First-principles data

Ba2ZrTiO6 (P4/mmm) / PBE / volume of the unit cell: 141.4 Å³ / number of formula units Z: 1 / volume per atom: 14.14 Å³
Pb2SiS4 (Fddd) / r2SCAN+rVV10 / volume of the unit cell (Z = 8): 1457 Å³
SiO2 (Fddd) / PBE / volume of the unit cell: 673.8 Å³ / number of atoms in the cell: 48
Na2SnMoN4 (I-4) / r2SCAN / volume of the unit cell: 247.4 Å³ / number of formula units Z: 2
Ca₃Ir₄Sn₄ (I4̄3m) / r2SCAN / volume of the unit cell: 512.9 Å³ / number of formula units Z: 2
SbSeCl (P3m1) / LDA / volume of the unit cell (Z = 1): 78.50 Å³
AgSc₂Te₃ (C2/m) / r2SCAN / volume of the unit cell (Z = 4): 634.6 Å³ / volume per atom: 26.44 Å³
hexagonal diyttrium dioxide sulfide / PBEsol / volume of the unit cell (5 atoms): 79.73 Å³
Sn₅Se₄Te (R3̄m) / r2SCAN / volume of the unit cell (hexagonal axes, 30 atoms): 845.8 Å³
Pd2CuIn (I4/mmm) / PET-OMat-S (machine-learned potential) / volume of the unit cell: 125.4 Å³ / number of formula units Z: 2
GeNb₃C₃Sn (P3m1) / rVV10 / volume of the unit cell: 142.1 Å³ / number of atoms in the cell: 8
europium tantalate (I4₁/amd) / r2SCAN / volume of the unit cell: 365.3 Å³ / number of atoms in the cell: 24 / volume per atom: 15.22 Å³
BaPtZn₂Si (I4mm) / HSEsol / volume of the unit cell: 201.8 Å³ / number of formula units Z: 2
BaAg₃P (P3m1) / r2SCAN / volume of the unit cell: 347.1 Å³ / number of formula units Z: 3
In₃GaPAs₃ (Pm) / PBE / volume of the unit cell: 218.5 Å³ / number of formula units Z: 1
aluminium monosulfide (R3m) / rev-vdW-DF2 / volume of the unit cell (hexagonal axes, Z = 6): 261.6 Å³